DFT results

crystal, symmetry, theory, result
calcium scandium selenide Ca2ScSe3, Immm, rVV10, unit cell volume 290.7 Å³; number of atoms in the cell 12
intermetallic Ti4MnPd3, P4/mmm, BEEF-vdW, unit cell volume 122.2 Å³; number of formula units Z 1; volume per atom 15.27 Å³
KNO2, Imm2, r2SCAN+rVV10, unit cell volume 142.6 Å³; number of formula units Z 2; volume per atom 17.83 Å³
intermetallic VPd2Ni2, C2/m, r²SCAN, unit cell volume (10 atoms) 126.9 Å³; volume per atom 12.69 Å³